Computed values

When VFeIrGa (space group F-43m) is calculated with r2SCAN meta-GGA, the imaginary part of the dielectric constant due to interband transitions at 0.5 eV is 52, the imaginary part of the dielectric constant due to interband transitions at 0.75 eV is 46, the imaginary part of the dielectric constant due to interband transitions at 1 eV is 39, the imaginary part of the dielectric constant due to interband transitions at 1.25 eV is 37, the imaginary part of the dielectric constant due to interband transitions at 1.5 eV is 31 and the imaginary part of the dielectric constant due to interband transitions at 2 eV is 27. When Zn<sub>12</sub>AgPd<sub>3</sub> (space group #123) is calculated with r2SCAN meta-GGA, the imaginary part of the dielectric constant due to interband transitions at 0.5 eV is 48, the imaginary part of the dielectric constant due to interband transitions at 0.75 eV is 22, the imaginary part of the dielectric constant due to interband transitions at 1 eV is 8.3, the imaginary part of the dielectric constant due to interband transitions at 1.25 eV is 4.2, the imaginary part of the dielectric constant due to interband transitions at 1.5 eV is 5.6 and the imaginary part of the dielectric constant due to interband transitions at 2 eV is 13. We ran r2SCAN meta-GGA on ZrAgZn11 (space group C2/m) and found that its imaginary part of the dielectric constant due to interband transitions at 0.5 eV is 73, its imaginary part of the dielectric constant due to interband transitions at 0.75 eV is 58, its imaginary part of the dielectric constant due to interband transitions at 1 eV is 39, its imaginary part of the dielectric constant due to interband transitions at 1.25 eV is 28, its imaginary part of the dielectric constant due to interband transitions at 1.5 eV is 25 and its imaginary part of the dielectric constant due to interband transitions at 2 eV is 24. When NiFe<sub>3</sub> (space group #123) is calculated with r2SCAN meta-GGA, the imaginary part of the dielectric constant due to interband transitions at 0.5 eV is 31, the imaginary part of the dielectric constant due to interband transitions at 0.75 eV is 23, the imaginary part of the dielectric constant due to interband transitions at 1 eV is 17, the imaginary part of the dielectric constant due to interband transitions at 1.25 eV is 21, the imaginary part of the dielectric constant due to interband transitions at 1.5 eV is 25 and the imaginary part of the dielectric constant due to interband transitions at 2 eV is 23. We ran r2SCAN meta-GGA on ordered Hf<sub>0.5</sub>Zr<sub>1.5</sub>Rh (space group #99) and found that its imaginary part of the dielectric constant due to interband transitions at 0.5 eV is 78, its imaginary part of the dielectric constant due to interband transitions at 0.75 eV is 52, its imaginary part of the dielectric constant due to interband transitions at 1 eV is 30, its imaginary part of the dielectric constant due to interband transitions at 1.25 eV is 25, its imaginary part of the dielectric constant due to interband transitions at 1.5 eV is 27 and its imaginary part of the dielectric constant due to interband transitions at 2 eV is 28. We ran r2SCAN meta-GGA on Y<sub>6</sub>P<sub>3</sub>SeS<sub>2</sub> (space group #12) and found that its imaginary part of the dielectric constant due to interband transitions at 0.5 eV is 2.9, its imaginary part of the dielectric constant due to interband transitions at 0.75 eV is 4.3, its imaginary part of the dielectric constant due to interband transitions at 1 eV is 4.6, its imaginary part of the dielectric constant due to interband transitions at 1.25 eV is 2.1, its imaginary part of the dielectric constant due to interband transitions at 1.5 eV is 1.2 and its imaginary part of the dielectric constant due to interband transitions at 2 eV is 0.70. When Sc2IrPt (space group P4/mmm) is calculated with r2SCAN meta-GGA, the imaginary part of the dielectric constant due to interband transitions at 0.5 eV is 55, the imaginary part of the dielectric constant due to interband transitions at 0.75 eV is 42, the imaginary part of the dielectric constant due to interband transitions at 1 eV is 24, the imaginary part of the dielectric constant due to interband transitions at 1.25 eV is 22, the imaginary part of the dielectric constant due to interband transitions at 1.5 eV is 16 and the imaginary part of the dielectric constant due to interband transitions at 2 eV is 9.2. We ran r2SCAN meta-GGA on RhRuScSb (space group #216) and found that its imaginary part of the dielectric constant due to interband transitions at 0.5 eV is 9.8, its imaginary part of the dielectric constant due to interband transitions at 0.75 eV is 9.0, its imaginary part of the dielectric constant due to interband transitions at 1 eV is 10, its imaginary part of the dielectric constant due to interband transitions at 1.25 eV is 8.8, its imaginary part of the dielectric constant due to interband transitions at 1.5 eV is 13 and its imaginary part of the dielectric constant due to interband transitions at 2 eV is 20. When tau-manganese aluminum is calculated with r2SCAN meta-GGA, the imaginary part of the dielectric constant due to interband transitions at 0.5 eV is 43, the imaginary part of the dielectric constant due to interband transitions at 0.75 eV is 42, the imaginary part of the dielectric constant due to interband transitions at 1 eV is 33, the imaginary part of the dielectric constant due to interband transitions at 1.25 eV is 30, the imaginary part of the dielectric constant due to interband transitions at 1.5 eV is 23 and the imaginary part of the dielectric constant due to interband transitions at 2 eV is 18. When MgYCa<sub>2</sub>Se<sub>4</sub> (space group #10) is calculated with r2SCAN meta-GGA, the imaginary part of the dielectric constant due to interband transitions at 0.5 eV is 0.71, the imaginary part of the dielectric constant due to interband transitions at 0.75 eV is 0.34, the imaginary part of the dielectric constant due to interband transitions at 1 eV is 0.73, the imaginary part of the dielectric constant due to interband transitions at 1.25 eV is 2.6, the imaginary part of the dielectric constant due to interband transitions at 1.5 eV is 1.5 and the imaginary part of the dielectric constant due to interband transitions at 2 eV is 0.71. When AuPtSb (space group #12) is calculated with r2SCAN meta-GGA, the imaginary part of the dielectric constant due to interband transitions at 0.5 eV is 90, the imaginary part of the dielectric constant due to interband transitions at 0.75 eV is 69, the imaginary part of the dielectric constant due to interband transitions at 1 eV is 48, the imaginary part of the dielectric constant due to interband transitions at 1.25 eV is 41, the imaginary part of the dielectric constant due to interband transitions at 1.5 eV is 33 and the imaginary part of the dielectric constant due to interband transitions at 2 eV is 20. When DyAu2Si2 (space group I4/mmm) is calculated with r2SCAN meta-GGA, the imaginary part of the dielectric constant due to interband transitions at 3 eV is 18 and the imaginary part of the dielectric constant due to interband transitions at 5 eV is 7.1. We ran r2SCAN meta-GGA on ZnRuLa (space group #14) and found that its imaginary part of the dielectric constant due to interband transitions at 0.5 eV is 59, its imaginary part of the dielectric constant due to interband transitions at 0.75 eV is 39, its imaginary part of the dielectric constant due to interband transitions at 1 eV is 37, its imaginary part of the dielectric constant due to interband transitions at 1.25 eV is 32, its imaginary part of the dielectric constant due to interband transitions at 1.5 eV is 32 and its imaginary part of the dielectric constant due to interband transitions at 2 eV is 27. We ran r2SCAN meta-GGA on WZrSi (space group #62) and found that its imaginary part of the dielectric constant due to interband transitions at 3 eV is 15 and its imaginary part of the dielectric constant due to interband transitions at 5 eV is 11. We ran r2SCAN meta-GGA on Ni<sub>2</sub>Mg<sub>5</sub>Ca (space group #71) and found that its imaginary part of the dielectric constant due to interband transitions at 3 eV is 6.1 and its imaginary part of the dielectric constant due to interband transitions at 5 eV is 2.5. We ran r²SCAN+rVV10 on Sr2RhSi (space group R3m) and found that its imaginary part of the dielectric constant due to interband transitions at 0.5 eV is 40, its imaginary part of the dielectric constant due to interband transitions at 0.75 eV is 17, its imaginary part of the dielectric constant due to interband transitions at 1 eV is 9.0, its imaginary part of the dielectric constant due to interband transitions at 1.25 eV is 13, its imaginary part of the dielectric constant due to interband transitions at 1.5 eV is 10 and its imaginary part of the dielectric constant due to interband transitions at 2 eV is 6.1. We ran r²SCAN+rVV10 on RhPt<sub>2</sub>S<sub>6</sub> (space group #12) and found that its imaginary part of the dielectric constant due to interband transitions at 3 eV is 15 and its imaginary part of the dielectric constant due to interband transitions at 5 eV is 4.6. We ran r2SCAN meta-GGA on Er<sub>5</sub>Si<sub>3</sub>C (space group #193) and found that its imaginary part of the dielectric constant due to interband transitions at 0.5 eV is 29, its imaginary part of the dielectric constant due to interband transitions at 0.75 eV is 17, its imaginary part of the dielectric constant due to interband transitions at 1 eV is 25, its imaginary part of the dielectric constant due to interband transitions at 1.25 eV is 27, its imaginary part of the dielectric constant due to interband transitions at 1.5 eV is 16 and its imaginary part of the dielectric constant due to interband transitions at 2 eV is 14. When SnPd<sub>2</sub>Zr<sub>2</sub> (space group #127) is calculated with r2SCAN meta-GGA, the imaginary part of the dielectric constant due to interband transitions at 0.5 eV is 24, the imaginary part of the dielectric constant due to interband transitions at 0.75 eV is 31, the imaginary part of the dielectric constant due to interband transitions at 1 eV is 41, the imaginary part of the dielectric constant due to interband transitions at 1.25 eV is 32, the imaginary part of the dielectric constant due to interband transitions at 1.5 eV is 25 and the imaginary part of the dielectric constant due to interband transitions at 2 eV is 26. When Sc<sub>2</sub>LaO<sub>4</sub> (space group #227) is calculated with r2SCAN meta-GGA, the imaginary part of the dielectric constant due to interband transitions at 3 eV is 0.24 and the imaginary part of the dielectric constant due to interband transitions at 5 eV is 0.52. When GaIr<sub>2</sub>Mg<sub>3</sub>Y<sub>3</sub> (space group #189) is calculated with r2SCAN meta-GGA, the imaginary part of the dielectric constant due to interband transitions at 0.5 eV is 84, the imaginary part of the dielectric constant due to interband transitions at 0.75 eV is 50, the imaginary part of the dielectric constant due to interband transitions at 1 eV is 30, the imaginary part of the dielectric constant due to interband transitions at 1.25 eV is 24, the imaginary part of the dielectric constant due to interband transitions at 1.5 eV is 23 and the imaginary part of the dielectric constant due to interband transitions at 2 eV is 23. When Ti<sub>5</sub>Si<sub>2</sub>Bi (space group #140) is calculated with r2SCAN meta-GGA, the imaginary part of the dielectric constant due to interband transitions at 3 eV is 12 and the imaginary part of the dielectric constant due to interband transitions at 5 eV is 9.4. When Cr<sub>2</sub>W<sub>3</sub> (space group #123) is calculated with r2SCAN meta-GGA, the imaginary part of the dielectric constant due to interband transitions at 0.5 eV is 37, the imaginary part of the dielectric constant due to interband transitions at 0.75 eV is 51, the imaginary part of the dielectric constant due to interband transitions at 1 eV is 72, the imaginary part of the dielectric constant due to interband transitions at 1.25 eV is 47, the imaginary part of the dielectric constant due to interband transitions at 1.5 eV is 33 and the imaginary part of the dielectric constant due to interband transitions at 2 eV is 27. We ran r2SCAN meta-GGA on Zr2Ni2In (space group P4/mbm) and found that its imaginary part of the dielectric constant due to interband transitions at 0.5 eV is 38, its imaginary part of the dielectric constant due to interband transitions at 0.75 eV is 39, its imaginary part of the dielectric constant due to interband transitions at 1 eV is 31, its imaginary part of the dielectric constant due to interband transitions at 1.25 eV is 39, its imaginary part of the dielectric constant due to interband transitions at 1.5 eV is 23 and its imaginary part of the dielectric constant due to interband transitions at 2 eV is 23. We ran r²SCAN+rVV10 on Ba2CaPt4Bi3 (space group P-4m2) and found that its imaginary part of the dielectric constant due to interband transitions at 3 eV is 11 and its imaginary part of the dielectric constant due to interband transitions at 5 eV is 7.7. When CaCoSi2 (space group Cmcm) is calculated with r2SCAN meta-GGA, the imaginary part of the dielectric constant due to interband transitions at 3 eV is 12 and the imaginary part of the dielectric constant due to interband transitions at 5 eV is 7.0. We ran r2SCAN meta-GGA on Hg<sub>2</sub>La (space group #191) and found that its imaginary part of the dielectric constant due to interband transitions at 3 eV is 12 and its imaginary part of the dielectric constant due to interband transitions at 5 eV is 7.7. We ran r2SCAN meta-GGA on Ca3Ag6In5 (space group Immm) and found that its imaginary part of the dielectric constant due to interband transitions at 0.5 eV is 101, its imaginary part of the dielectric constant due to interband transitions at 0.75 eV is 59, its imaginary part of the dielectric constant due to interband transitions at 1 eV is 38, its imaginary part of the dielectric constant due to interband transitions at 1.25 eV is 29, its imaginary part of the dielectric constant due to interband transitions at 1.5 eV is 19 and its imaginary part of the dielectric constant due to interband transitions at 2 eV is 15. We ran r2SCAN meta-GGA on Ga<sub>3</sub>Ag<sub>4</sub>Ba<sub>2</sub>Ge (space group #115) and found that its imaginary part of the dielectric constant due to interband transitions at 0.5 eV is 72, its imaginary part of the dielectric constant due to interband transitions at 0.75 eV is 51, its imaginary part of the dielectric constant due to interband transitions at 1 eV is 36, its imaginary part of the dielectric constant due to interband transitions at 1.25 eV is 28, its imaginary part of the dielectric constant due to interband transitions at 1.5 eV is 26 and its imaginary part of the dielectric constant due to interband transitions at 2 eV is 16. When ZnCuYCa (space group #99) is calculated with r2SCAN meta-GGA, the imaginary part of the dielectric constant due to interband transitions at 0.5 eV is 104, the imaginary part of the dielectric constant due to interband transitions at 0.75 eV is 41, the imaginary part of the dielectric constant due to interband transitions at 1 eV is 28, the imaginary part of the dielectric constant due to interband transitions at 1.25 eV is 19, the imaginary part of the dielectric constant due to interband transitions at 1.5 eV is 11 and the imaginary part of the dielectric constant due to interband transitions at 2 eV is 6.2. We ran r²SCAN+rVV10 on 1T-chromium diselenide and found that its imaginary part of the dielectric constant due to interband transitions at 0.5 eV is 18, its imaginary part of the dielectric constant due to interband transitions at 0.75 eV is 11, its imaginary part of the dielectric constant due to interband transitions at 1 eV is 14, its imaginary part of the dielectric constant due to interband transitions at 1.25 eV is 16, its imaginary part of the dielectric constant due to interband transitions at 1.5 eV is 8.0 and its imaginary part of the dielectric constant due to interband transitions at 2 eV is 6.6. We ran r2SCAN meta-GGA on CdCo<sub>3</sub>N (space group #221) and found that its imaginary part of the dielectric constant due to interband transitions at 3 eV is 15 and its imaginary part of the dielectric constant due to interband transitions at 5 eV is 14.